## MgIn2Ru3Co6C3 (#12)
DFT-PBEsol results
volume of the unit cell: 347.7 Å³
number of atoms in the cell: 30

## SbAsS3 (#14)
DFT-r2SCAN results
volume of the unit cell: 545.6 Å³
number of atoms in the cell: 20

## Ca2Pt2Li (Immm)
PET-OMat-S (machine-learned potential) results
volume of the unit cell: 211.5 Å³
number of formula units Z: 2

## Pb3SiO8 (Immm)
DFT-PBEsol results
volume of the unit cell: 298.2 Å³
number of atoms in the cell: 24
volume per atom: 12.42 Å³

## Hf7TiO16 (#2)
DFT-HSE06 results
volume of the unit cell (48 atoms): 544.3 Å³

## pabstite (BaSnSi3O9)
DFT-r2SCAN results
volume of the unit cell: 390.6 Å³
number of atoms in the cell: 28
volume per atom: 13.95 Å³

## TiNbCo10 (#12)
DFT-r2SCAN results
remark: doubtful
volume of the unit cell: 277.8 Å³
number of atoms in the cell: 24

## wurtzite silicon carbide
DFT-r2SCAN results
volume of the unit cell (4 atoms): 41.36 Å³